Simulation summary

We ran DFT (PBEsol) on KCd2InTe2Se2 (Fmm2) and found that its ΔHf is -0.54 eV atom⁻¹.
When orthorhombic Fe3Ni6Ga (Cmmm) is calculated with DFT (r2SCAN), the ΔHf is -0.15 eV atom⁻¹.
We ran r2SCAN+rVV10 with HSE06 band edges on a film of Ba2NF(0001) on CeO2(111) and found that its VBO (film relative to the substrate) is 2.25 eV and its CBO (film relative to the substrate) is 0.61 eV.
When RbCr4O8 (I4/m) is calculated with r2SCAN+U, the density is 4.90 g/cm3.